DFT results

CsCu2I3 (Cmcm), on the r2SCAN+rVV10 structure
functional: CAM-B3LYP
calculated least direct gap: 6.00 eV

InAuZr (No. 216)
functional: HSE06
calculated least direct gap: 0.89 eV
calculated band gap with spin-orbit coupling: 0.58 eV
calculated least direct gap with spin-orbit coupling: 0.85 eV

HfSbPS6 (No. 2)
functional: r2SCAN+rVV10
calculated least direct gap: 1.37 eV

RhRb3F6 (No. 12)
functional: r2SCAN
calculated least direct gap: 2.82 eV

CoSrSeO6 (No. 5)
functional: HSE06
calculated least direct gap: 2.82 eV

Ti2Ca2BaH14 (No. 139)
functional: HSE06
calculated least direct gap: 3.30 eV
calculated band gap with spin-orbit coupling: 2.30 eV

PdHgKF6 (No. 5)
functional: HSE06
calculated least direct gap: 3.07 eV

CuC12As4N12F31 (P1)
functional: HSE06+D3
calculated least direct gap: 2.86 eV
density: 2.58 g/cm³

FeAg2GeSe4 (No. 31)
functional: HSE06
calculated least direct gap: 1.31 eV

Ga3BN4 (No. 8)
functional: GW (G0W0 from r2SCAN)
calculated least direct gap: 3.95 eV
quasiparticle weight at valence top: 0.80
quasiparticle weight at conduction bottom: 0.82
calculated band gap with spin-orbit coupling: 3.95 eV
calculated least direct gap with spin-orbit coupling: 3.95 eV

Pm2MnCl8 (C2/m)
functional: r2SCAN+U+rVV10
remark: 4f levels left out
calculated least direct gap: 3.52 eV

ZrY2O5 (No. 63)
functional: HSE06
calculated least direct gap: 5.95 eV
calculated band gap with spin-orbit coupling: 5.85 eV

BiAc2Na3S6 (No. 12)
functional: HSE06
calculated least direct gap: 3.87 eV
calculated band gap with spin-orbit coupling: 2.90 eV
calculated least direct gap with spin-orbit coupling: 2.99 eV

CdCaBr4 (No. 12)
functional: HSE06
calculated least direct gap: 4.24 eV
calculated band gap with spin-orbit coupling: 4.12 eV
calculated least direct gap with spin-orbit coupling: 4.12 eV

CdBeTe2 (Pna21)
functional: r2SCAN+rVV10
calculated least direct gap: 2.30 eV
calculated band gap with spin-orbit coupling: 2.02 eV

C7H9CuIN (No. 15)
functional: HSE06
calculated least direct gap: 2.64 eV
calculated band gap with spin-orbit coupling: 2.54 eV
calculated least direct gap with spin-orbit coupling: 2.56 eV